According to r2SCAN+rVV10, La4RhSe3 (space group Cmmm) has a position of the reflectivity dip of 550 nm and a reflectivity at the dip of 25 %.
At the r2SCAN level, SrCaZnAl (space group F4̄3m, #216) shows a position of the reflectivity dip of 690 nm and a reflectivity at the dip of 49 %.